Simulation summary

When Ti4Si3Ge in P2/m, no. 10 is calculated with PET-OMAD-S (machine-learned potential), the cell volume is 115.7 Å³, the number of formula units Z is 1 and the volume per atom is 14.46 Å³.